ordered Si0.5Ge0.5 in P3m1 by B3LYP => unit-cell volume 221.2 Å³, number of atoms in the cell 10
AsTeBr in P3m1 by r²SCAN+rVV10 => volume of the unit cell 86.07 Å³, number of formula units Z 1
lithium orthoantimonate (Li3SbO4) in P2/c by DFT-r2SCAN => conventional cell volume (16 atoms) 150.6 Å³
InRb2CsCl6 in P2_1/c by r²SCAN+rVV10 => unit cell volume 661.4 Å³, number of formula units Z 2
ordered Si0.5Sn0.5 in Imm2 by GFN1-xTB (tight binding) => unit cell volume 325.2 Å³, number of atoms in the cell 12, volume per atom 27.10 Å³
Ta4Cu2O11 in C2/c by DFT-r2SCAN => cell volume V (Z = 4) 833.7 Å³
Cs2Te2 in Cmce by r²SCAN+rVV10 => unit-cell volume (32 atoms) 1463 Å³, volume per atom 45.71 Å³
ordered NiSe0.25Te0.75 in P-6m2 by DFT-PBE => unit cell volume 141.9 Å³, number of atoms in the cell 8
Ga2AlAg3S6 in P31m by TPSS (remark: doubtful: this method may have relaxed the cell to another structure than the given one) => unit cell volume (12 atoms) 227.6 Å³, volume per atom 18.97 Å³
delafossite copper indium oxide by PET-MAD-S 1.6 (machine-learned potential) => unit-cell volume (hexagonal axes, 12 atoms) 163.7 Å³
Ca2Ge3O8 in C2/m by SevenNet-l3i5 (machine-learned potential) => cell volume 314.9 Å³, number of formula units Z 2, volume per atom 12.11 Å³
Zn3Pt3Zr2Hf in Amm2 by DFT-r2SCAN => unit cell volume (Z = 2) 310.9 Å³
PtPdEuCaGe6 in Amm2 by DFT-HSE06 => cell volume V (20 atoms) 401.2 Å³
Al2Y3S6 in C2/m by DFT-r2SCAN => cell volume (Z = 2) 449.3 Å³
Zn6AuPdIr4 in I4/mmm by DFT-PBEsol => cell volume (Z = 2) 328.7 Å³
InLi3Na2O4 in C2 by DFT-HSE06 => cell volume V (Z = 2) 246.4 Å³
HfTaCN in Pmn21 by PET-OMAD-S (machine-learned potential) => conventional cell volume (Z = 2) 92.39 Å³
ordered Sc0.6Al0.4N in Immm by DFT-PBE => cell volume V 208.3 Å³, number of atoms in the cell 20
MnPt3Fe4 in Pmmm by DFT-r2SCAN => unit cell volume 110.9 Å³, number of formula units Z 1
AgLuTe2 in R-3m by r²SCAN+rVV10 => volume of the unit cell (hexagonal axes, 12 atoms) 336.1 Å³
Al2Au2Cu3 in C2/m by DFT-r2SCAN => volume of the conventional unit cell (Z = 2) 197.3 Å³, volume per atom 14.09 Å³
CoNi2B3 in C2/m by PET-OMat-S (machine-learned potential) => unit-cell volume 190.8 Å³, number of formula units Z 4
RhCuSbAs in P3m1 by PET-OMat-S (machine-learned potential) => cell volume V 72.91 Å³, number of formula units Z 1
Sn4Cu3Au in P-3m1 by DFT-PBE => unit cell volume 163.0 Å³, number of atoms in the cell 8